## HfTaCuGe3Se in P4/nmm
r²SCAN results
modulus of rigidity (G): 81 GPa
Young modulus: 203 GPa

## Y<sub>2</sub>MnInC in P4/mmm, no. 123
r²SCAN results
modulus of rigidity (G): 61.8 GPa
Young modulus: 150 GPa
Poisson's coefficient ν: 0.21
density ρ: 5.92 g cm⁻³
bulk modulus −V(∂P/∂V): 87.7 GPa
universal elastic anisotropy index: 0.50